| Crystal | Space group | System | Method | Remark | Result | measured |
|---|---|---|---|---|---|---|
| ZrCo2Ni4 | I4/mmm | - | DFT (r2SCAN) | - | site moments (Zr) -0.18 μB; site moments (Co) 1.95 μB; site moments (Ni) 0.42 μB | - |
| Sc5CuAg4 | P4/mmm | - | DFT (r2SCAN) | - | volume 19.3 Å³/atom | - |
| α-AgGaO2 | R-3m | at 10 GPa | DFT (r2SCAN) | - | theoretical band gap 1.23 eV | AgGaO2 (α, R-3m) at ambient pressure: band gap 2.4 eV |
| CsKMnI4 | P2_1/m | - | hybrid DFT (HSE06) | - | theoretical band gap 4.47 eV | - |
| Au2Al | Pnma | v_Au^{×}, site 4c at 0.09 0.25 0.12, Au-rich | DFT (r2SCAN) | - | unrelaxed formation energy 0.92 eV | - |
| a-Al2O3 covered by IrTc | - | - | r2SCAN with HSE06 band edges | a learned potential made the glass; doubtful | hole barrier 3.804 eV | - |
| ordered W0.5Mo0.5STe | Pm | freestanding sheet, 2 layers | r2SCAN+rVV10 | - | cleavage energy 0.38 J/m2 | - |
| Fm-3m Au(111) on P-421m BaSe3(100) | - | - | r2SCAN+rVV10 | - | shortest distance across 2.62 Å; interface dipole 0.467 eV | - |
| Nb5Pd | Cmmm | +2% biaxial strain in the (010) plane | PET-OMat-S (machine-learned potential) | - | volume 18.1 Å³/atom | - |
| ordered Cd0.5Zn0.5S0.5Se0.5 | R3m | - | MACE-MPA-0 (machine-learned potential) | without LO-TO splitting | highest zone-center phonon frequency 302 cm-1 | - |
| SiTe2 | I-42d | holes | r2SCAN+SOC | The undoped crystal's own electrons and holes change the coefficient by 10 μV/K or more up to 10¹⁸ per cm³ at 900 K, and the second set's often at heavier doping and lower temperature too. Those values hang on the gap, and on giving electrons and holes the same relaxation time. r2SCAN usually makes a gap too narrow. HSE06 gives these bands a gap of 1.35 eV | highest power factor over relaxation time (with a coefficient of at least 100 microvolt per K, 300 K) 3.1 ×10¹⁰ W/(m K² s) | - |
| Li5Cu3O6 | P1 | - | DFT (r2SCAN) | - | hole mass (at 3° from [1−11]) 5.1 m_e; hole mass (at 23° from [10−1]) 25 m_e; hole mass (at 18° from b) 30 m_e | - |
| InGeNbO6 | P42nm | at 600 K | DFT (r2SCAN) | - | median free path (heat carriers) 17 nm; median speed (heat carriers) 3.5 km/s; median lifetime (heat carriers) 4.2 ps | - |
| ScZr2As2 | P4/mbm | - | DFT (r2SCAN) | - | interband ε2 (3 eV) 14; interband ε2 (5 eV) 10 | - |
| Na2AgAlAs2 | Ibam | - | DFT (r2SCAN) | - | quadrupole coupling size (As) 22.0 MHz; highest NQR line (As) 11.1 MHz | - |
| Fr2Sn(NH2)6 | P-3 | - | DFT (r2SCAN) | - | nearest neighbours (N–H) 1.02 Å; nearest neighbours (Sn–N) 2.19 Å; nearest neighbours (Fr–N) 3.26 Å | - |
| CaIn2F8 | C2/m | - | DFT (r2SCAN) | - | volume 14.5 Å³/atom | - |
| Fr2PdTe2 | Immm | - | r2SCAN+rVV10 | - | nearest neighbours (Pd–Te) 2.67 Å; nearest neighbours (Fr–Te) 3.87 Å | - |
| K2Sr3Br8 | C2/m | - | DFT (r2SCAN) | - | theoretical band gap 5.15 eV | - |
| KPt2Ge2 | C2/c | - | DFT (r2SCAN) | - | shear modulus 22 GPa; Young's modulus 61 GPa | - |
| ordered MgZrGa0.5Al0.5 | P-6m2 | - | DFT (r2SCAN) | - | field gradient Vzz (Zr) -13.4 ×10²¹ V/m²; field gradient's asymmetry (Zr) 0.00; quadrupole coupling size (Zr) 57.0 MHz; highest NQR line (Zr) 17.1 MHz; field gradient Vzz (Ga) 2.95 ×10²¹ V/m²; field gradient's asymmetry (Ga) 0.00 | - |
| FeCoPdNi | P4mm | - | DFT (r2SCAN) | - | lattice constant a 2.586 Å; lattice constant c 7.288 Å | - |
| Li4Mn3Fe3Nb2O16 | P1 | - | DFT (r2SCAN) | - | shear modulus 64 GPa; Young's modulus 167 GPa | - |
| CsTlBeF4 | P2_1/m | - | DFT (r2SCAN) | - | electron mass (along b) 0.44 m_e; electron mass (at 3° from a) 0.57 m_e; electron mass (at 3° from the normal to the ab plane) 3.8 m_e | - |
| YMgInS4 | Imma | at 300 K | DFT (r2SCAN) | - | lattice thermal conductivity 6.5 W/(m K); isotopically pure lattice thermal conductivity 6.5 W/(m K); lattice thermal conductivity in 100 nm grains 3.1 W/(m K); lattice thermal diffusivity 4.0 mm²/s; isochoric heat capacity 1.62 MJ/(m³ K); heat capacity weighted anharmonic linewidth percent of frequency 1.9 | - |
| K2Mn3F8 | Cmmm | (010) face | r2SCAN+U | - | surface energy 0.38 J/m2 | - |
| AuSn | P21/m | - | DFT (r2SCAN) | - | interband ε2 (0.5 eV) 91; interband ε2 (0.75 eV) 60; interband ε2 (1 eV) 41; interband ε2 (1.25 eV) 31; interband ε2 (1.5 eV) 25; interband ε2 (2 eV) 18 | - |
| Ba3Au4As4 | C2/m | - | r2SCAN+rVV10 | - | theoretical band gap with spin-orbit coupling 0.00 eV | - |
| CdFe2O4 | I4_1/amd | O_i^{×}, 28-atom cell | PBEsol+SOC | - | net spin moment of the cell 0.096 μB; largest spin moment on one atom 3.753 μB; largest orbital moment on one atom, in size 0.035 μB | - |
| KLi2PSe4 | I-42m | - | r2SCAN+rVV10 | - | elastic constant (C11) 54.1 GPa; elastic constant (C12) 25.2 GPa; elastic constant (C13) 18.0 GPa; elastic constant (C33) 34.5 GPa; elastic constant (C44) 15.9 GPa; elastic constant (C66) 21.2 GPa | - |
| DyZnIn | P6_3/mmc | - | DFT (r2SCAN) | - | nearest neighbours (Zn–In) 2.66 Å; nearest neighbours (Dy–Zn) 3.23 Å | - |
| TlAgZnF6 | P-31c | - | hybrid DFT (HSE06) | - | theoretical band gap 2.28 eV | - |